Calculated properties

When ScMoGeH in I4/mmm is calculated with DFT-PBEsol, the net moment is 0.00 μB/formula unit.

We ran DFT-HSE06 on MnGe2O6 in Pnnm and found that its net magnetic moment is 0.00 μB/formula unit.

We ran HSEsol on Ta2MnVPt4 in Cmmm (remark: another spin order may be lower) and found that its net magnetic moment is 4.17 μB per formula unit.

We ran DFT-PBEsol on Mn2C in Pnnm and found that its net magnetic moment per f.u. is 2.91 Bohr magnetons.

We ran r²SCAN+rVV10 on Ag8Be4Sn2TaMoTe16 in P1 (remark: the magnetic order is undecided) and found that its total magnetic moment is 3.00 μB per formula unit.

We ran DFT-r2SCAN on LiY2TlO in P4/mmm and found that its total magnetic moment is 0.00 μB per formula unit.

We ran optB86b-vdW on Ca3Cu2S2F4 in R-3m and found that its magnetic moment is 0.00 μB per formula unit.

When SrPbCdF6 in P-3m1 is calculated with r²SCAN+rVV10, the net magnetic moment is 0.00 μB/formula unit.

We ran DFT-r2SCAN on MoGaGe2 in P4_2/mnm and found that its total magnetization is 0.00 μB per formula unit.

When ThPBr in Pmmn is calculated with r²SCAN+D4, the magnetic moment is 0.00 μB per formula unit.

We ran DFT-r2SCAN on Cs4CuO4 in C2/m (remark: the magnetic order is undecided) and found that its total magnetic moment is 1.00 μB per formula unit.

We ran DFT-r2SCAN on LaReN3 in R-3c and found that its magnetic moment per formula unit is 0.00 μB.

When NaCa2ScSb2N6 in C2/m is calculated with r²SCAN+rVV10, the total magnetization is 0.00 μB per formula unit.

We ran DFT-HSE06 on MnCoNiCd in F-43m (remark: another spin order may be lower) and found that its total spin moment per formula unit is 6.32 μB.

When LaLuO2F2 in P2/c is calculated with DFT-PBEsol, the total magnetic moment is 0.00 μB per formula unit.

When SmAlH6 in R-3m is calculated with WC (remark: other calculations of this phase find no net moment), the total magnetic moment is 5.00 μB/formula unit.

When cubic Laves phase HfW2 is calculated with r²SCAN+rVV10, the net magnetic moment is 0.00 μB per formula unit.

We ran r²SCAN+U on La4FeGa3O12 in P-1 and found that its total spin moment is 0.00 μB per formula unit.

When Sc4CoRu3 in I4/mmm is calculated with DFT-r2SCAN, the magnetic moment is 0.00 μB per formula unit.

When BaCuBi in P6_3/mmc is calculated with DFT-HSE06, the magnetic moment is 0.00 μB/formula unit.

We ran rev-vdW-DF2 on chromium diselenide in P-3m1 and found that its magnetic moment per formula unit is 2.20 μB.

We ran revPBE on RuIr2VO8 in Cmm2 (remark: another spin order may be lower) and found that its total spin moment is 0.72 μB per formula unit.

When SrO3 in Aea2 is calculated with DFT-r2SCAN, the total spin moment is 0.00 μB/formula unit.

When Na3LaP2 in P-3m1 is calculated with DFT-r2SCAN, the total magnetic moment is 0.00 μB/formula unit.

When Li6O(AsO4)Cl in F-43m is calculated with DFT-r2SCAN, the net magnetic moment is 0.00 μB per formula unit.

We ran DFT-r2SCAN on Ba3Ca2 in Cmcm and found that its total magnetic moment is 0.08 μB/formula unit.

When Mo4GaSe8 in F-43m is calculated with LAK (remark: another spin order may be lower), the net moment is 1.00 μB/formula unit.

When TbMnO3 in Pnma is calculated with revPBE (remark: in its own antiferromagnetic order; 4f moments left out), the total spin moment is 0.00 μB/formula unit.

We ran DFT-HSE06 on FeIrMnGa in F-43m (remark: other calculations of this phase find no net moment) and found that its total spin moment is 7.90 μB per formula unit.

When YOs2 in Fd-3m is calculated with DFT-PBE, the magnetic moment per formula unit is 0.00 μB.

When ScCo2B2 in Imm2 is calculated with DFT-r2SCAN, the net moment is 0.00 μB/formula unit.

We ran DFT-HSE06 on BaMn2Al2 in I4/mmm and found that its magnetic moment is 0.00 μB per formula unit.